TiTa₂Nb in F4̄3m, no. 216 by r2SCAN => atomic volume 17.9 Å³/atom